According to r²SCAN, substitutional Bi on the Hg site (Bi_Hg) in AgHg2TlS4 in I-42m (25% Bi) has a cell parameter a of 5.982 Å, a length of lattice vector c of 12.13 Å, an average nearest-neighbor distance at the 4-coordinate dopant site of 2.720 Å and a ΔV_atom/V_atom of 4.870 %.
According to r²SCAN, substitutional Zr on the Ta site (Zr_Ta) in TaW4Mo in P2_1/m (1 in 4) has a cell parameter a of 5.520 Å, a cell parameter along the b axis of 4.510 Å, a length of lattice vector c of 7.838 Å, an average nearest-neighbor distance at the 8-coordinate dopant site of 2.804 Å and a ΔV_atom/V_atom of 0.685 %.
At the r²SCAN level, substitutional Sn on the Ca site (Sn_Ca) in CaGeO3 perovskite in Pnma (1 in 8) shows a cell parameter a of 5.295 Å, a cell parameter along the b axis of 7.476 Å, a length of lattice vector c of 5.288 Å, an average nearest-neighbor distance at the 8-coordinate dopant site of 2.583 Å and a ΔV_atom/V_atom of 1.066 %.
According to r²SCAN, TiVMo2O6 in R3 (+2% uniaxial strain along [0001]) has a cell parameter a of 4.855 Å, a length of lattice vector c of 15.45 Å, a crystal density of 6.109 g/cm³, a mean distance to the closest neighbouring atom of 2.007 Å, a shortest Ti–neighbor distance in the first coordination shell of 1.972 Å and a longest center-to-vertex distance in the Ti coordination polyhedron of 2.110 Å.